[DFT (r2SCAN)] In3 Ir1 Rh2 Y3 (P-62m): energy above hull = 21 meV/atom, cohesive energy = 4.98 eV/atom, states at Fermi level = 0.59 per eV per atom, unenhanced Sommerfeld coefficient = 12.60 mJ/(mol K²), density = 8.77 g/cm³, formation energy with spin-orbit coupling = -0.808 eV/atom
[DFT (r2SCAN)] Ga7 Ni3 (Im-3m): energy above hull = 30 meV/atom, cohesive energy = 3.69 eV/atom, states at Fermi level = 0.21 per eV per atom, unenhanced Sommerfeld coefficient = 4.9 mJ/(mol K²), density = 7.54 g/cm³
[PBEsol+DMFT] Co8 Ru1 (I4/mmm), lattice parameters set to RuIr8 values: electronic heat capacity coefficient γ = 618.39 mJ/(mol K²)
[DFT (r2SCAN)] K2NpHfS4 (P2/m): energy above hull = 51 meV/atom, cohesive energy = 4.83 eV/atom, states at Fermi level = 0.34 per eV per atom, unenhanced Sommerfeld coefficient = 6.40 mJ/(mol K²), density = 5.25 g/cm³, formation energy with spin-orbit coupling = -1.758 eV/atom
[DFT (r2SCAN)] Cu1 Ga1 Mg3 Pt1 Y3 (P-6): energy above hull = 15 meV/atom, cohesive energy = 3.92 eV/atom, states at Fermi level = 0.82 per eV per atom, unenhanced Sommerfeld coefficient = 17.46 mJ/(mol K²), density = 5.66 g/cm³, formation energy with spin-orbit coupling = -0.599 eV/atom
[DFT (r2SCAN)] C6 Mo1 Ti5 (C2/m): energy above hull = 18 meV/atom, cohesive energy = 7.08 eV/atom, states at Fermi level = 0.31 per eV per atom, unenhanced Sommerfeld coefficient = 8.9 mJ/(mol K²), density = 5.57 g/cm³
[PBEsol+DMFT] Ir1 Mn1 Si2 (C2/m): electronic heat capacity coefficient γ = 1.108 mJ/(mol K²)
[DFT (r2SCAN)] Cu1 La2 O12 Se4 (P21/c): vibrational entropy (50 K) = 51 J/(mol K), vibrational entropy (100 K) = 146 J/(mol K), vibrational entropy (200 K) = 315 J/(mol K), vibrational entropy (298 K) = 448 J/(mol K), vibrational entropy (600 K) = 732 J/(mol K), vibrational entropy (1000 K) = 961 J/(mol K)
[DFT (r2SCAN)] In1 Ir1 Pd1 Zn1 (F-43m): energy above hull = 63 meV/atom, cohesive energy = 4.13 eV/atom, states at Fermi level = 0.42 per eV per atom, unenhanced Sommerfeld coefficient = 3.96 mJ/(mol K²), density = 12.86 g/cm³, formation energy with spin-orbit coupling = -0.343 eV/atom
[DFT (r2SCAN)] Ru2 V3 W1 (P4/mmm): energy above hull = 29 meV/atom, cohesive energy = 6.03 eV/atom, states at Fermi level = 0.73 per eV per atom, unenhanced Sommerfeld coefficient = 10.26 mJ/(mol K²), density = 10.86 g/cm³, formation energy with spin-orbit coupling = -0.266 eV/atom
[DFT (r2SCAN)] Pt13 Y9 (C2/m): energy above hull = 49 meV/atom, cohesive energy = 6.27 eV/atom, states at Fermi level = 0.34 per eV per atom, unenhanced Sommerfeld coefficient = 17.6 mJ/(mol K²), density = 12.42 g/cm³, formation energy with spin-orbit coupling = -1.182 eV/atom
[DFT (r2SCAN)] LaAsO4 (I41/a): vibrational entropy (50 K) = 8.4 J/(mol K), vibrational entropy (100 K) = 31.8 J/(mol K), vibrational entropy (200 K) = 81.0 J/(mol K), vibrational entropy (298 K) = 121.8 J/(mol K), vibrational entropy (600 K) = 210.0 J/(mol K), vibrational entropy (1000 K) = 282.0 J/(mol K)
[DFT (r2SCAN)] In4 Ir1 Ni1 Sc2 (Amm2): energy above hull = 50 meV/atom, cohesive energy = 4.18 eV/atom, states at Fermi level = 0.53 per eV per atom, unenhanced Sommerfeld coefficient = 9.92 mJ/(mol K²), density = 8.43 g/cm³, formation energy with spin-orbit coupling = -0.500 eV/atom
[r²SCAN+rVV10] melt-quenched amorphous Si0.6B0.27N0.13 (density 2.103 g/cm³) (remark: a learned potential made the glass): vibrational entropy at 300 K = 1.95 k_B per atom, zero-point energy = 82.1 meV/atom
[DFT (r2SCAN)] LiAg2Ge (Fm-3m): energy above hull = 48 meV/atom, cohesive energy = 2.91 eV/atom, states at Fermi level = 0.24 per eV per atom, unenhanced Sommerfeld coefficient = 2.28 mJ/(mol K²), density = 7.62 g/cm³
[DFT (r2SCAN)] Cr1 V3 W3 (P-1): energy above hull = 64 meV/atom, cohesive energy = 5.92 eV/atom, states at Fermi level = 0.69 per eV per atom, unenhanced Sommerfeld coefficient = 11.41 mJ/(mol K²), density = 12.7 g/cm³, formation energy with spin-orbit coupling = 0.003 eV/atom
[r²SCAN, harmonic, at constant volume] silicon carbide (SiC) (Pa-3): harmonic heat capacity at 298 K by r2SCAN = 28.8 J/(mol K); vs observed: SiC (phase not stated): heat capacity 26.8 J/(mol K) (ceramic, 298 K, sintered)
[DFT (r2SCAN)] Ir1 Pt7 Rh4 (P-3m1): energy above hull = 46 meV/atom, cohesive energy = 5.71 eV/atom, states at Fermi level = 1.65 per eV per atom, unenhanced Sommerfeld coefficient = 46.6 mJ/(mol K²), density = 18.56 g/cm³, formation energy with spin-orbit coupling = 0.012 eV/atom
[DFT (r2SCAN)] Al2 Fe1 Mo1 (P4/mmm): energy above hull = 135 meV/atom, cohesive energy = 4.53 eV/atom, states at Fermi level = 0.28 per eV per atom, unenhanced Sommerfeld coefficient = 2.68 mJ/(mol K²), density = 6.14 g/cm³
[r²SCAN, harmonic] Pd1 Sn2 (F-43m): ratio of the lowest phonon gap's upper edge to its lower (1 if there is no gap) by r2SCAN = 1, zero-point energy by r2SCAN = 18.5 meV per atom, vibrational entropy at 298 K by r2SCAN = 138.0 J/(mol K)
[r²SCAN+U] Ba2 Gd1 Mo1 O6 (C2/m): vibrational entropy (50 K) = 28 J/(mol K), vibrational entropy (100 K) = 87 J/(mol K), vibrational entropy (200 K) = 191 J/(mol K), vibrational entropy (298 K) = 270 J/(mol K), vibrational entropy (600 K) = 428 J/(mol K), vibrational entropy (1000 K) = 551 J/(mol K)
[PET-OMAD-S (machine-learned potential)] cadmium silicon phosphide (CdSiP2) (I-42d): mean linear thermal expansion coefficient at 300 K = 2.660 10⁻⁶/K, mean Grüneisen parameter at 300 K = 0.383, heat capacity at constant pressure at 300 K = 85.64 J/(mol K), entropy at 298.15 K = 109.20 J/(mol K); vs observed: linear thermal expansion coefficient 0 10⁻⁶/K (along c, 300 to 570 K), standard entropy 122.2 J/(mol K)
[DFT (r2SCAN)] As2 La1 Ni2 Sc1 (P-3m1): energy above hull = 47 meV/atom, cohesive energy = 4.95 eV/atom, states at Fermi level = 0.28 per eV per atom, unenhanced Sommerfeld coefficient = 3.90 mJ/(mol K²), density = 6.95 g/cm³
[PBEsol+DMFT] LaFeCoP2 (I-4m2): electronic heat capacity coefficient γ = 7.180 mJ/(mol K²)